Sc2Se2Te (Immm, No. 71) | LDA | shear modulus (Hill average) 32.48 GPa | Young's modulus (Hill average) 79.85 GPa | Poisson's ratio (Hill average) 0.229 | longitudinal speed of sound in a polycrystal 4.292 km/s | transverse speed of sound in a polycrystal 2.544 km/s
Ag3Sn on top of ZnO (10-10) | r2SCAN | interface energy 1.21 J/m²
La2YO3 (P-3m1) | r2SCAN | bulk modulus 135 GPa
cubic Ni3Ge (111) on top of tetragonal VNi3 (112) | r2SCAN+rVV10 | work of separation 4.87 J/m² | shortest distance across 2.45 Å | contact potential -0.09 eV
Al2SnSe (I-42d, No. 122) | PET-OMat-S (machine-learned potential) | bulk modulus 45 GPa
LaIn2Bi2 (Cmcm) | r2SCAN+rVV10 | density 8.85 g/cm³
CSi3 (P3m1) | GAM | volume 14.6 Å³/atom
La2Au3Zn4Ga (P-4m2, No. 115) | r2SCAN | elastic constant (C11) 112 GPa | elastic constant (C12) 72.3 GPa | elastic constant (C13) 84.5 GPa | elastic constant (C33) 114 GPa | elastic constant (C44) 29.4 GPa | elastic constant (C66) 8.4 GPa
C5H5AgClN3O3 (P21212, No. 18) | HSE06 | computed band gap 3.72 eV
C9H10O4 (P1, No. 1) | r2SCAN+rVV10 | energy above hull 188 meV/atom | cohesive energy 4.92 eV/atom | density 1.54 g/cm³
AgIrF7 (Pnma, No. 62) | r2SCAN | field gradient Vzz (Ag) 10.6 ×10²¹ V/m²
C32H22CuN8O4S4 (P1) | r2SCAN+rVV10 | Curie Weiss temperature -1.2 K
Ti6InSb (Pm-3, No. 200) | r2SCAN | mean Bader basin volume (Ti) 14.9 Å³ | mean Bader basin volume (In) 27.2 Å³ | mean Bader basin volume (Sb) 29.7 Å³
Zr3Fe (C2/m, No. 12) | r2SCAN | elastic constant (C46) -0.4 GPa
Bi6WO12 (R-3, No. 148) | r2SCAN | electron Frohlich coupling 2.26 | electron polaron binding 133 meV | electron polaron mass 1.5 m_e | hole Frohlich coupling 2.61 | hole polaron binding 157 meV | hole polaron mass 2.2 m_e
Ba2ScO3F (I4mm, No. 107), at 300 kelvin | r2SCAN | lattice thermal conductivity 3.9 W/(m K) | isotopically pure lattice thermal conductivity 3.9 W/(m K) | lattice thermal conductivity in 100 nm grains 2.8 W/(m K) | lattice thermal diffusivity 1.8 mm²/s | isochoric heat capacity 2.16 MJ/(m³ K) | heat capacity weighted anharmonic linewidth percent of frequency 3.3
Pb3SnS4 (C2/m, No. 12), +0.75% (001) biaxial strain | PBEsol (remark: doubtful: differences from other cells or methods may come from unequal k-meshes, smearings or other settings) | lowest optical phonon at the zone centre (negative if imaginary) 36.75 cm⁻¹
BiAlS2 (C2/c, No. 15), (100)-oriented surface, terminated by half a layer of Bi, with S beneath | r2SCAN | work function 3.60 eV
Nb3TiC4 (Cmmm, No. 65) | MACE-MPA-0 (machine-learned potential) | lowest optical phonon at the zone centre (negative if imaginary) 140.6 cm⁻¹
Sc2CuAu (Fm-3m, No. 225) | r2SCAN | wavelength (dip in reflectance) 520 nm | reflectance (dip in reflectance) 25 %
CaGa2Se4 (calcium selenogallate) (I422, No. 97), N(Se) | r2SCAN+rVV10 with HSE06 band edges | transition level above valence band (0/-1) 0.66 eV | transition level below conduction band (0/-1) 1.97 eV
Ra3PaO6 (R-3, No. 148) | r2SCAN | volume 22.0 Å³/atom
ordered PbSe0.25Te0.75 (P4/mmm, No. 123), +3% (110) biaxial strain, out-of-plane dimension fixed | HSE06 | computed smallest direct gap 0.856 eV | energy relative to the unstrained cell 20.41 meV/atom | mean in-plane stress, positive in tension 2.984 GPa
Ba2MgInZn2Ga4 (C222), -0.5% biaxial strain in the (001) plane | r2SCAN (remark: without LO-TO splitting) | top optical phonon 244 cm-1